Calculated properties

Crystal, Space group, System, Functional, Electronic specific heat coefficient [mJ/(mol K²)]
Hf4N4V, I4/m, -, PBEsol+DMFT, 13.572
Ag3TiZr2, P4/mmm, using the Zr2TiZn3 cell parameters, PBEsol+DMFT, 30.114
Ti2PtPd, Cmmm, -, PBEsol+DMFT, 14.180
Bi2PTi6, P-62m, -, PBEsol+DMFT, 30.888
Nb3O8Ta(001) slab, Immm, 3.5 Å thick film, PBEsol+DMFT, 43.58
Co6RuZn, P4/mmm, -, PBEsol+DMFT, 65.584
IrMn3(111) slab, Pm-3m, 4.1 Å thick film, PBEsol+DMFT, 17.140
Pd4Sn, Fdd2, "(100) surface, 7.2 Å film", PBEsol+DMFT, 3.515